First-principles data

Calculations on tetragonal EuIr2Ge2 [I4/mmm] with r2SCAN yield an electric field gradient Vzz at Eu of -11.1 ×10²¹ V/m², a Eu-site field-gradient asymmetry parameter of 0.00, an unsigned quadrupole coupling constant (QCC) of Eu of 243 MHz, a highest NQR transition frequency for Eu of 72.8 MHz, an electric field gradient Vzz at Ge of 4.91 ×10²¹ V/m² and a Ge-site field-gradient asymmetry parameter of 0.00.

Calculations on orthorhombic TlMnScTe3 [Cmcm] with r2SCAN+rVV10 yield an electric field gradient Vzz at Sc of 1.48 ×10²¹ V/m², a Sc-site field-gradient asymmetry parameter of 0.23, an unsigned quadrupole coupling constant (QCC) of Sc of 7.86 MHz and a highest NQR transition frequency for Sc of 1.68 MHz.

Calculations on Ti6VRu5 [Immm] with r2SCAN yield an electric field gradient Vzz at V of 0.26 ×10²¹ V/m², a V-site field-gradient asymmetry parameter of 0.38, an unsigned quadrupole coupling constant (QCC) of V of 0.329 MHz and a highest NQR transition frequency for V of 0.070 MHz.

Calculations on monoclinic Ba4RhI5 [C2/m] with r2SCAN+rVV10 yield an electric field gradient Vzz at Rh of -3.16 ×10²¹ V/m² and a Rh-site field-gradient asymmetry parameter of 0.53.

Calculations on Sr2(OH)2ICl [P3m1] with r2SCAN yield an electric field gradient Vzz at I of 15.0 ×10²¹ V/m², an I-site field-gradient asymmetry parameter of 0.00, an unsigned quadrupole coupling constant (QCC) of I of 249 MHz, a highest NQR transition frequency for I of 74.7 MHz, an electric field gradient Vzz at Cl of 1.00 ×10²¹ V/m² and a Cl-site field-gradient asymmetry parameter of 0.00.

With r2SCAN+rVV10, we obtain for In2Se5 [C2/m] an electric field gradient Vzz at In of -10.9 ×10²¹ V/m², an In-site field-gradient asymmetry parameter of 0.42, an unsigned quadrupole coupling constant (QCC) of In of 203 MHz and a highest NQR transition frequency for In of 33.3 MHz.

Calculations on monoclinic SrSb3 [C2/m] with r2SCAN+rVV10 yield an electric field gradient Vzz at Sr of 2.71 ×10²¹ V/m², a Sr-site field-gradient asymmetry parameter of 0.60, an unsigned quadrupole coupling constant (QCC) of Sr of 20.0 MHz and a highest NQR transition frequency for Sr of 3.24 MHz.

Calculations on orthorhombic C2H3ClOS [Pnma] with r2SCAN+rVV10 yield an electric field gradient Vzz at O of -12.2 ×10²¹ V/m², an O-site field-gradient asymmetry parameter of 0.02, an unsigned quadrupole coupling constant (QCC) of O of 7.57 MHz, a highest NQR transition frequency for O of 2.27 MHz, an electric field gradient Vzz at S of 19.7 ×10²¹ V/m² and a S-site field-gradient asymmetry parameter of 0.94.